Q: What does DFT-r2SCAN give for tetragonal Co2ZnGa5 (P42/m, no. 84)?
A: The mean spins with what they induce (Co) is 0.44 μB.

Q: What does DFT-PBEsol give for the (100) surface of CrRu3 (Pmmn) (8.4 Å film)?
A: The work function is 4.87 eV.

Task: estimate the DFT-r2SCAN result for tetragonal Hf2Zr8MnSb5 (I422, no. 97).
Answer: largest spin moment within a sphere 3.63 μB

Task: estimate the DFT-r2SCAN result for triclinic Sc4Pd9Al24 (P-1, no. 2).
Answer: states at the Fermi level per eV per atom of its element (Sc 3d) 0.57, states at the Fermi level per eV per atom of its element (Pd 4d) 0.086 and states at the Fermi level per eV per atom of its element (Al 3p) 0.16

Q: What does DFT-HSE06 give for H at an interstitial site (H_i) in pseudocubic Si3P4 (P-43m, no. 215)?
A: The transition level above valence band (+1/0) is 0.97 eV and the transition level below conduction band (+1/0) is 0.04 eV.

Q: What does DFT-r2SCAN give for Sc3Ta2NbC6 (C2/m)?
A: The reflectance (450 nm) is 41 %, the reflectance (550 nm) is 45 %, the reflectance (633 nm) is 46 % and the reflectance (650 nm) is 47 %.

Task: estimate the TM result for alpha-Ti3AlC2.
Answer: volume 12.6 Å³ per atom

Task: estimate the DFT (LDA) result for a neutral Co-on-Ru antisite defect (Co_Ru) in tetragonal Ti3MoRuCo (P4mm, no. 99) (24-atom cell, from the pure elements) (remark: doubtful: it includes the strain energy of another functional's geometry).
Answer: formation energy 0.76 eV